DFT results

CuAuGa2Se4 in #82 / r2SCAN / band gap pressure coefficient: 60.8 meV/GPa / calculated volume deformation potential of the band gap a_V: -4.10 eV / calculated a_V (lowest direct gap): -4.10 eV / bulk modulus: 67.5 GPa